Computed values

ZrV2Pd9 (R-3m, No. 166) by r²SCAN -> plasma frequency 3.13 eV, √⟨v_F²⟩ 3.15 ×10⁵ m/s, resistivity–mean free path product (ρλ) 17.0 ×10⁻¹⁶ Ω m², minimum plasma energy ħω_p 1.93 eV, maximum plasma energy ħω_p 3.58 eV, ρ_0λ along the best axis 13.2 ×10⁻¹⁶ Ω m²
Cs2PtIClBr2 (Pm) by PBEsol -> B_0 9 GPa